Simulation summary

Q: What does r2SCAN meta-GGA give for Sn2Pt5Y [#71]?
A: The Im ε_inter at ħω = 0.5 eV is 52, the Im ε_inter at ħω = 0.75 eV is 45, the Im ε_inter at ħω = 1 eV is 31, the Im ε_inter at ħω = 1.25 eV is 25, the Im ε_inter at ħω = 1.5 eV is 20 and the Im ε_inter at ħω = 2 eV is 18.

Q: What does r2SCAN meta-GGA give for ZnPd2Hf [#225]?
A: The Im ε_inter at ħω = 3 eV is 10 and the Im ε_inter at ħω = 5 eV is 8.7.

Task: estimate the r2SCAN meta-GGA result for Sn2Y6ON [#225].
Answer: Im ε_inter at ħω = 0.5 eV 10, Im ε_inter at ħω = 0.75 eV 15, Im ε_inter at ħω = 1 eV 25, Im ε_inter at ħω = 1.25 eV 26, Im ε_inter at ħω = 1.5 eV 19 and Im ε_inter at ħω = 2 eV 4.8

Q: What does r2SCAN meta-GGA give for PtNb7 [#166]?
A: The Im ε_inter at ħω = 3 eV is 18 and the Im ε_inter at ħω = 5 eV is 16.

Task: estimate the r2SCAN meta-GGA result for Sr2Ag3AuAl4 [P-4m2].
Answer: Im ε_inter at ħω = 3 eV 4.7 and Im ε_inter at ħω = 5 eV 4.6

Task: estimate the r2SCAN meta-GGA result for Sc6NiBi2 [P-62m].
Answer: Im ε_inter at ħω = 0.5 eV 32, Im ε_inter at ħω = 0.75 eV 27, Im ε_inter at ħω = 1 eV 24, Im ε_inter at ħω = 1.25 eV 23, Im ε_inter at ħω = 1.5 eV 20 and Im ε_inter at ħω = 2 eV 12

Q: What does r2SCAN meta-GGA give for Zr5Co2Au2 [Cmce]?
A: The Im ε_inter at ħω = 3 eV is 18 and the Im ε_inter at ħω = 5 eV is 7.6.

Q: What does r2SCAN meta-GGA give for SnAl2SrSi [#156]?
A: The Im ε_inter at ħω = 0.5 eV is 6.0, the Im ε_inter at ħω = 0.75 eV is 3.5, the Im ε_inter at ħω = 1 eV is 3.7, the Im ε_inter at ħω = 1.25 eV is 4.2, the Im ε_inter at ħω = 1.5 eV is 4.7 and the Im ε_inter at ħω = 2 eV is 13.

Task: estimate the r2SCAN meta-GGA result for MgNiCu2 [I4/mmm].
Answer: Im ε_inter at ħω = 0.5 eV 45, Im ε_inter at ħω = 0.75 eV 37, Im ε_inter at ħω = 1 eV 29, Im ε_inter at ħω = 1.25 eV 21, Im ε_inter at ħω = 1.5 eV 17 and Im ε_inter at ħω = 2 eV 17

Task: estimate the r2SCAN meta-GGA result for CuPd7Sb2 [#139].
Answer: Im ε_inter at ħω = 3 eV 12 and Im ε_inter at ħω = 5 eV 5.1

Task: estimate the r2SCAN meta-GGA result for Sc2Sb [#139].
Answer: Im ε_inter at ħω = 0.5 eV 27, Im ε_inter at ħω = 0.75 eV 22, Im ε_inter at ħω = 1 eV 16, Im ε_inter at ħω = 1.25 eV 15, Im ε_inter at ħω = 1.5 eV 11 and Im ε_inter at ħω = 2 eV 8.0

Q: What does r2SCAN meta-GGA give for In6Pd4Sr [#187]?
A: The Im ε_inter at ħω = 0.5 eV is 104, the Im ε_inter at ħω = 0.75 eV is 80, the Im ε_inter at ħω = 1 eV is 37, the Im ε_inter at ħω = 1.25 eV is 28, the Im ε_inter at ħω = 1.5 eV is 24 and the Im ε_inter at ħω = 2 eV is 13.